Computed values

Calculations on the (010) surface of In4PAs3 (Cm) (4.3 Å film) with hybrid DFT (HSE06) yield a calculated direct gap E<sub>g</sub>,dir of 2.316 eV. With HISS, we obtain for Sr2Lu2O5 (P4/mmm) a calculated direct gap E<sub>g</sub>,dir of 4.630 eV. With mTASK, we obtain for an atomically thin sheet of AsSe<sub>2</sub> (C2/m, monoclinic) (3L) a calculated direct gap E<sub>g</sub>,dir of 1.815 eV. Calculations on ordered Ga<sub>0.2</sub>Al<sub>0.8</sub>Sb (I-4m2, tetragonal) with SCAN yield a calculated direct gap E<sub>g</sub>,dir of 1.053 eV. In the lab, Ga0.2Al0.8Sb (alloy, F-43m) shows a band gap of 1.49 eV (300 K, cast ingot, p-type 8.6e17 to 2.8e18 cm-3, optical). Calculations on As<sub>4</sub>BGa<sub>2</sub>In (Cm, monoclinic) with HSE03 yield a calculated direct gap E<sub>g</sub>,dir of 0.449 eV. With GW (G₀W₀@HSE06), we obtain for palmierite-type Ba<sub>3</sub>Nb<sub>2</sub>O<sub>8</sub> a calculated direct gap E<sub>g</sub>,dir of 6.614 eV. With HSE03, we obtain for the (110) surface of SnGe2Si2 (C2/m) (8.0 Å film, hydrogen-capped) a calculated direct gap E<sub>g</sub>,dir of 2.106 eV. With hybrid DFT (HSE06), we obtain for AsCd<sub>2</sub>I (I-42d, tetragonal) (at p = 3 GPa) a calculated direct gap E<sub>g</sub>,dir of 1.603 eV. With hybrid DFT (HSE06), we obtain for Ba3SrTa2O9 (P-3m1) a calculated direct gap E<sub>g</sub>,dir of 5.026 eV. Calculations on Al2SnSe (I-42d) (+2% biaxial strain in the (110) plane) with GW (G₀W₀@HSE06) yield a calculated direct gap E<sub>g</sub>,dir of 1.722 eV. With BLYP+D3, we obtain for C<sub>4</sub>H<sub>5</sub>N<sub>3</sub>O<sub>2</sub> (P1, triclinic) (at p = 4 GPa) a calculated direct gap E<sub>g</sub>,dir of 1.980 eV. Calculations on HfOSe (P4/nmm, tetragonal) (-0.75% (110) biaxial strain) with hybrid DFT (HSE06) yield a calculated direct gap E<sub>g</sub>,dir of 1.566 eV, a ΔE vs. the undeformed cell of 1.677 meV per atom and a half-trace of the in-plane stress tensor (compression negative) of -2.380 GPa. Calculations on ordered AlP<sub>0.25</sub>As<sub>0.75</sub> (Amm2, orthorhombic) (at p = 6 GPa) with WC yield a calculated direct gap E<sub>g</sub>,dir of 1.158 eV. With r2SCAN+D3(BJ), we obtain for MgO<sub>8</sub>Sb<sub>4</sub> (P-1, triclinic) (keeping the MgBi<sub>4</sub>O<sub>8</sub> lattice) a calculated direct gap E<sub>g</sub>,dir of 2.067 eV. Calculations on magnesium selenide (P4<sub>2</sub>/mnm, tetragonal) (at p = 1.5 GPa) with hybrid DFT (HSE06) yield a calculated direct gap E<sub>g</sub>,dir of 3.743 eV. Measurements on MgSe (zinc blende, F-43m) at ambient pressure find a band gap of 4.05 eV (300 K). Calculations on AgCuCdSiSe4 (I-4) (on the lattice of AgCuZnSiSe4) with SCAN0 yield a calculated direct gap E<sub>g</sub>,dir of 2.561 eV. Calculations on F<sub>6</sub>PaRb (Cmme, orthorhombic) (at p = 7.5 GPa) with PBE0 yield a calculated direct gap E<sub>g</sub>,dir of 7.130 eV. With PBE0, we obtain for ordered Ga<sub>0.25</sub>Al<sub>0.75</sub>Sb<sub>0.25</sub>As<sub>0.75</sub> (P3m1, trigonal) a calculated direct gap E<sub>g</sub>,dir of 1.368 eV. Calculations on cuprite cuprous oxide (+1% (110) biaxial strain) with vdW-DF3-opt1 yield a calculated direct gap E<sub>g</sub>,dir of 0.571 eV. In experiments on unstrained Cu2O (cubic, Pn-3m), the band gap is 2.17 eV (298 K). Calculations on 1T-hafnium disulfide (at p = 1.5 GPa) with DFT-LDA yield a calculated direct gap E<sub>g</sub>,dir of 1.419 eV. With HSE06+D3(BJ), we obtain for ordered In<sub>0.75</sub>Ga<sub>0.25</sub>Te<sub>0.5</sub>Se<sub>0.5</sub> (R3m, rhombohedral) (shear strain of +0.75% between the [1-100] and [11-20] directions) a calculated direct gap E<sub>g</sub>,dir of 0.524 eV, a ΔE vs. the undeformed cell of 0.130 meV per atom and a shear stress of 0.186 GPa. With mBJ, we obtain for NaBaZnSb (F-43m) a calculated direct gap E<sub>g</sub>,dir of 1.104 eV. With HSE12, we obtain for BCl<sub>5</sub>GeH<sub>3</sub>NSi (P2<sub>1</sub>/m, monoclinic) (at p = 1 GPa) a calculated direct gap E<sub>g</sub>,dir of 6.907 eV. With r2SCAN+D3(BJ), we obtain for C<sub>16</sub>H<sub>4</sub>Cl<sub>4</sub>N<sub>4</sub> (P-1, triclinic) (at p = 0.5 GPa) (remark: doubtful: the cell isn't fully relaxed) a calculated direct gap E<sub>g</sub>,dir of 1.716 eV.